{"compound": "CdSiO₃", "space_group": "P2₁/c", "method": "DFT-r2SCAN", "electron DOS effective mass [mₑ]": 0.39, "effective density of states in the conduction band at room temperature [cm^-3]": 6.2e+18, "energy separation to the next conduction band [eV]": 0.79, "hole effective mass [mₑ]": 12, "hole DOS effective mass [mₑ]": 9.5, "N_v at room temperature [cm^-3]": 7.3e+20}
{"compound": "Cs₃Re₂OF₁₀", "space_group": "I4/mmm", "method": "DFT-r2SCAN", "electron DOS effective mass [mₑ]": 18, "effective density of states in the conduction band at room temperature [cm^-3]": 1.9e+21, "energy separation to the next conduction band of the same spin [eV]": 0.92, "hole DOS effective mass [mₑ]": 19, "N_v at room temperature [cm^-3]": 2.1e+21, "separation of the two highest valence bands in the VBM spin channel [eV]": 0.13}
{"compound": "NaSnP", "space_group": "P3m1", "method": "r2SCAN+rVV10", "electron DOS effective mass [mₑ]": 1.0, "effective density of states in the conduction band at room temperature [cm^-3]": 2.6e+19, "energy separation to the next conduction band [eV]": 1.61, "hole effective mass [mₑ]": 0.52, "hole DOS effective mass [mₑ]": 3.1, "N_v at room temperature [cm^-3]": 1.4e+20}